Simulation summary

CmBr3 in Cmcm by r²SCAN+rVV10 → in-plane conduction-band effective mass 9.6 m_0, electron density-of-states effective mass 7.7 m_0, effective density of states at the conduction band edge at 300 K 5.4e+20 per cm³, spacing of the two lowest conduction bands in the spin channel of the CBM 0.00 eV, hole eff. mass 1.0 m_0, hole mass mh along the layers 0.78 m_0
V8Mn2Co in C2/m by DFT (r2SCAN) → average Bader volume of V 11.4 Å3, average Bader volume of Mn 14.4 Å3, average Bader volume of Co 15.2 Å3
Na2MnGeO4 in Pc by r²SCAN+U → ⟨μ_spin(Mn)⟩ including induced moments 5 Bohr magnetons
RhPt2Cu5 in I4/mmm by DFT (r2SCAN) → unscreened Drude plasma energy 5.43 eV, localised surface plasmon Q factor (−ε1/ε2) for 633 nm light 0.69, total solar absorptance of an opaque surface 29 %, visible light transmission (VLT) through a 10 nm film 26 %, width of the photon-energy range with hyperbolic dispersion 0.00 eV, average interband ε₂ between 800 and 2500 nm 46